Calculated properties

DFT-PBEsol run on AlAg2Y (space group Fm-3m) finished: resistivity ρ at 300 K = 28.0 μΩ·cm
DFT-r2SCAN run on Cr3Si-type Nb3Si finished: resistivity ρ at 300 K = 110.0 μΩ·cm